When BaAl(BO3)F2 [P-62c] is calculated with r²SCAN, the nearest-neighbour B–O distance is 1.37 Å, the nearest-neighbour Al–O distance is 1.79 Å, the nearest-neighbour Al–F distance is 1.84 Å and the nearest-neighbour Ba–F distance is 2.87 Å.

When Cs5Br4Cl [Immm] is calculated with r²SCAN+rVV10, the nearest-neighbour Cs–Cl distance is 3.48 Å and the nearest-neighbour Cs–Br distance is 3.58 Å.